r²SCAN+rVV10 run on R-3m RbTbSe2(0001) on Fm-3m ZrO2(111) finished: work of separation W_sep = 0.221 J m-2, smallest cross-interface atomic separation = 3.00 angstrom, dipole-induced potential shift at the interface = -1.52 eV
r²SCAN+rVV10 run on dimolybdenum carbide (010) (Pbcn)/RuAl2(001) (Fddd) (remark: this method failed a lab check: work of separation) finished: work of separation W_sep = 4.02 J m-2